Computed values

- Mo4SiO8 (space group F-43m): r2SCANh conventional cell volume (52 atoms) 554.8 Å³
- W2B (ditungsten boride) (space group #140): PET-OMat-S (machine-learned potential) conventional cell volume 149.2 Å³, number of atoms in the cell 12
- wurtzite indium phosphide (space group #186): LDA conventional cell volume (4 atoms) 99.56 Å³
- Ag1 Cu1 Mn1 Se4 Sn1 (space group #82): r2SCAN conventional cell volume (16 atoms) 404.6 Å³
- S2 Sn1 Ta1 (space group #194): PBE conventional cell volume (Z = 2) 170.9 Å³
- Rb1 Se4 Y4 (space group #139): r2SCAN conventional cell volume (Z = 2) 519.3 Å³
- Ac2 Bi1 Li1 O6 (space group #14): r2SCAN conventional cell volume (Z = 2) 287.0 Å³
- Al1 As3 Ga3 P1 (space group #160): LDA conventional cell volume (hexagonal axes) 518.6 Å³, number of atoms in the cell 24
- Bi4Ti3O12 (bismuth titanate) (space group #9): r2SCAN conventional cell volume (76 atoms) 977.4 Å³
- Fe1 Ga1 Ir4 Mn6 (space group #119): r2SCAN conventional cell volume 330.2 Å³, number of atoms in the cell 24
- C1 Ge2 Ni2 Y2 (space group #12): MACE-MPA-0 (machine-learned potential) conventional cell volume 228.6 Å³, number of formula units Z 2, volume per atom 16.33 Å³
- LiBF4 (lithium tetrafluoroborate) (space group #173): r2SCAN+rVV10 conventional cell volume 177.7 Å³, number of atoms in the cell 12
- O18 Se5 Sr2 V3 (space group #62): PBEsol conventional cell volume 1592 Å³, number of atoms in the cell 112
- CdO (cadmium oxide) (space group #225): LDA conventional cell volume 100.4 Å³, number of atoms in the cell 8
- LaGdGa2Al6 (space group Amm2): PET-OMat-S (machine-learned potential) conventional cell volume 408.3 Å³, number of atoms in the cell 20, volume per atom 20.42 Å³
- Cr1 Pd1 (space group #62): r2SCAN conventional cell volume 236.6 Å³, number of formula units Z 8
- BaAu2In (space group R-3m): LDA conventional cell volume (hexagonal axes) 312.1 Å³, number of formula units Z 3
- SrSnN2 (space group I-42d): r2SCAN conventional cell volume (16 atoms) 271.8 Å³
- orthorhombic yttrium nickelate: PBEsol conventional cell volume (20 atoms) 206.2 Å³
- Al5 Pd1 Y1 (space group #123): HSE06 conventional cell volume (Z = 1) 127.3 Å³, volume per atom 18.18 Å³
- C4 Nb3 Zr3 (space group #5): AM05 conventional cell volume (Z = 2) 276.9 Å³
- Ru (ruthenium): revPBE conventional cell volume (2 atoms) 27.82 Å³, volume per atom 13.91 Å³
- TiNbNi2Zn2 (space group P-3m1): r2SCAN conventional cell volume (6 atoms) 80.15 Å³
- Ga1 Pt1 V1 (space group #107): r2SCAN conventional cell volume 84.83 Å³, number of atoms in the cell 6
- Ba3 O6 Sc2 (space group #139): PBEsol conventional cell volume 362.2 Å³, number of atoms in the cell 22, volume per atom 16.46 Å³
- Au1 Ba5 O66 Ta24 (space group #5): r2SCAN conventional cell volume (Z = 2) 2577 Å³
- F1 H1 Mg1 (space group #129): PBEsol+D3 conventional cell volume (6 atoms) 56.38 Å³
- N2 Nb1 Ti1 (space group #25): PET-MAD-S 1.6 (machine-learned potential) conventional cell volume (4 atoms) 41.00 Å³
- L12 TaRh3: r2SCAN+SOC conventional cell volume 57.67 Å³, number of formula units Z 1, volume per atom 14.42 Å³
- Cd1 Hg4 Se4 Te1 (space group #44): r2SCAN+rVV10 conventional cell volume 600.4 Å³, number of atoms in the cell 20
- Cr3 Os2 S8 W3 (space group #1): r2SCAN conventional cell volume (Z = 1) 239.8 Å³, volume per atom 14.99 Å³
- Bi1 Ca2 O6 Sc1 (space group #225): TPSS conventional cell volume 556.5 Å³, number of formula units Z 4